DFT-r2SCAN predicts that D03 trimanganese silicide has a mean Bader charge on manganese atoms of 0.13 e and a mean Bader charge on silicon atoms of -0.38 e.

DFT-r2SCAN gives hexagonal La₂YCu₆ (space group P6/mmm, #191) a mean Bader charge on lanthanum atoms of 1.41 e, a mean Bader charge on yttrium atoms of 1.69 e and a mean Bader charge on copper atoms of -0.75 e.

r2SCAN+rVV10 predicts that triclinic C₂₆H₂₄CoN₂O₁₂ (space group P-1, #2) has a mean Bader charge on nitrogen atoms of -1.33 e, a mean Bader charge on hydrogen atoms of 0.32 e, a mean Bader charge on cobalt atoms of 1.42 e, a mean Bader charge on carbon atoms of 0.33 e and a mean Bader charge on oxygen atoms of -1.26 e.

r2SCAN+rVV10 gives monoclinic BaPtAs₂ (space group P2/m, #10) a mean Bader charge on barium atoms of 1.34 e, a mean Bader charge on platinum atoms of -0.64 e and a mean Bader charge on arsenic atoms of -0.35 e.

DFT-r2SCAN predicts that tetragonal TmZnSn₂ (space group P4/nmm, #129) has a mean Bader charge on thulium atoms of 1.47 e, a mean Bader charge on zinc atoms of -0.19 e and a mean Bader charge on tin atoms of -0.64 e.

r2SCAN+U+rVV10 predicts that monoclinic MnH₂F₆ (space group C2/c, #15) has a mean Bader charge on manganese atoms of 2.23 e, a mean Bader charge on hydrogen atoms of 0.76 e and a mean Bader charge on fluorine atoms of -0.63 e.

r2SCAN+rVV10 predicts that triclinic C₃₂H₂₈CuN₄O₈ (space group P-1, #2) has a mean Bader charge on nitrogen atoms of -1.25 e, a mean Bader charge on hydrogen atoms of 0.06 e, a mean Bader charge on copper atoms of 1.18 e, a mean Bader charge on carbon atoms of 0.37 e and a mean Bader charge on oxygen atoms of -1.19 e.

DFT-r2SCAN gives orthorhombic Y₅Mg₈Cu₅ (space group Pmma, #51) a mean Bader charge on yttrium atoms of 1.48 e, a mean Bader charge on magnesium atoms of 0.86 e and a mean Bader charge on copper atoms of -2.86 e.

DFT-r2SCAN gives cubic Ta₆InSb (space group Pm-3, #200) a mean Bader charge on tantalum atoms of 0.29 e, a mean Bader charge on indium atoms of -0.65 e and a mean Bader charge on antimony atoms of -1.11 e.

r2SCAN+U gives K3NiBrF6 (space group P4/mbm) a mean Bader charge on potassium atoms of 0.89 e, a mean Bader charge on nickel atoms of 1.87 e, a mean Bader charge on bromine atoms of -0.77 e and a mean Bader charge on fluorine atoms of -0.63 e.

DFT-r2SCAN predicts that cubic Dy₄Ir₇Ge₆ (space group Im-3m, #229) has a mean Bader charge on dysprosium atoms of 1.70 e, a mean Bader charge on iridium atoms of -0.96 e and a mean Bader charge on germanium atoms of -0.01 e.

DFT-r2SCAN gives PdPt2Zn8 (space group Immm) a mean Bader charge on palladium atoms of -0.68 e, a mean Bader charge on platinum atoms of -1.16 e and a mean Bader charge on zinc atoms of 0.37 e.